DFT results

SrAu5Al2As [Pmma] was studied in GGA-PBEsol, where its volume equals 19.2 Å³/atom.
Within HSE06+D3(BJ), Al2CdZnBr8 [P1] is found to have a lowest optical phonon at the zone centre (negative if imaginary) of 31.31 cm⁻¹.